K2SeBr6 (space group Fm-3m) / DFT (r2SCAN) / cell volume V (36 atoms): 1155 Å³ / volume per atom: 32.08 Å³
AlNi2P (space group P2_1/c) / DFT (r2SCAN) / cell volume V (16 atoms): 195.2 Å³ / volume per atom: 12.20 Å³
YPt3B2 (space group P6/mmm) / MACE-MPA-0 (machine-learned potential) / cell volume V: 85.60 Å³ / number of atoms in the cell: 6 / volume per atom: 14.27 Å³
MnMgTe2 (space group P-3m1) / DFT (PBEsol) (remark: not the ground state) / cell volume V (Z = 1): 98.31 Å³
cubic Tl2Cd2S3O12 / BLYP / cell volume V: 1241 Å³ / number of formula units Z: 4
Sb3Ga3P2As4 (space group Cm) / DFT (PBEsol) / cell volume V (Z = 2): 562.5 Å³
AuAg2CsS2 (space group C2/m) / r2SCAN+rVV10 / cell volume V: 339.1 Å³ / number of atoms in the cell: 12
LiSrSb (space group P4/nmm) / GAM / cell volume V (6 atoms): 176.4 Å³
AlZrZn2 (space group P4/mmm) / hybrid DFT (HSE06) / cell volume V: 67.96 Å³ / number of formula units Z: 1 / volume per atom: 16.99 Å³
CdZr5 (space group P-62m) / DFT (r2SCAN) / cell volume V: 137.0 Å³ / number of formula units Z: 1
Cu3V (space group Pm-3m) / SevenNet-0 (machine-learned potential) / cell volume V: 48.95 Å³ / number of atoms in the cell: 4
Ca3GeN3 (space group R-3) / r2SCAN+SOC / cell volume V (hexagonal axes): 677.4 Å³ / number of formula units Z: 6
BaPdZn2 (space group R3m) / r2SCAN+SOC / cell volume V (hexagonal axes): 291.7 Å³ / number of atoms in the cell: 12
Mg16S15Cl (space group I-43m) / r2SCANh / cell volume V (Z = 2): 1462 Å³
Rb2Ga2Br5Cl (space group P1) / DFT (r2SCAN) / cell volume V: 363.2 Å³ / number of formula units Z: 1
V6Zn2CdO12 (space group C2/c) / r2SCAN+U / cell volume V (84 atoms): 924.8 Å³